Simulation summary

wurtzite-derived Zn₃MoN₄ (temperature: 300, grain: 20, mass of: Mo, mass: 183.8) was studied in Boltzmann equation in r2SCAN, with Mo's mass set to 183.8, where its off-diagonal share of the phonon thermal conductivity at 300 K from r2SCAN Boltzmann transport with one atomic species assigned a different mass equals 1.00 %, its four-phonon contribution to the total scattering rate of heat-carrying phonons at 300 K with one element's mass modified (BTE, r2SCAN) equals 8.0 %, its mean free path above which phonons carry half of the heat at 300 K (Boltzmann transport equation, r²SCAN, altered mass for one element) equals 203.6 nm, its κL along a at 300 K (BTE, r2SCAN, one element's mass modified) equals 35.27 W/mK, its r2SCAN lattice thermal conductivity κ_lat in the b direction at 300 K from the Boltzmann transport equation with one element's mass altered equals 32.00 W/mK and its κph ∥ c (300 K, phonon BTE, DFT-r2SCAN, modified mass for one element) equals 39.01 W/mK.

Within r²SCAN, LiTl₂AlF₆ (#225) is found to have an energy above the hull (EAH) of 21 meV per atom, a cohesive energy per atom of 4.43 eV/atom, a mass per unit volume of 6.85 g/cm3 and an E_form (SOC) of -2.928 eV/atom.

Pd₄Au₃Sn (#139) was studied in r²SCAN (remark: metallic, and in good metals electrons carry most of the heat), where its B/G ratio equals 4.32, its longitudinal sound velocity equals 3.85 km/s, its shear-wave speed cs equals 1.62 km/s, its mean acoustic wave velocity equals 1.83 km/s, its characteristic Debye temperature Θ equals 214 K and its minimum lattice contribution to the thermal conductivity equals 0.61 W/mK.

Within HSE06, Be on In's site next to Cd on In's site in zinc-blende InP (F-43m) (remark: the host may rearrange around Be_In–Cd_In(0)) is found to have an Eb for EF at the VBM (> 0 is attractive) of 0.49 eV and an Eb for neutral pair from neutral constituents (> 0 is attractive) of 0.49 eV.

C₃H₅NO₂SZn (#19) was studied in r2SCAN+rVV10, where its mean Bader effective charge QB of N equals -1.14 e, its mean Bader effective charge QB of H equals 0.21 e, its mean Bader effective charge QB of Zn equals 1.12 e, its mean Bader effective charge QB of C equals 0.65 e, its mean Bader effective charge QB of O equals -1.26 e and its mean Bader effective charge QB of S equals -0.49 e.

MgZn₂F₆ (#136) was studied in r²SCAN, where its static relative permittivity equals 7.

Within HSE06, a complex of a Si-on-Ga substitution and a Sn-on-Ga substitution in monoclinic Ga₂O₃ is found to have an Eb for Fermi level at the host's own trapped hole's level (> 0 is attractive) of -0.30 eV, an Eb for EF at midgap (> 0 is attractive) of -0.30 eV, an Eb for EF at the CBM (> 0 is attractive) of -0.30 eV and an Eb for neutral pair from neutral constituents (> 0 is attractive) of -0.30 eV.

Within r2SCAN+SOC, Ga₅Sb₂AsSe₃ (#25) is found to have a calculated direct band gap of 0.633 eV.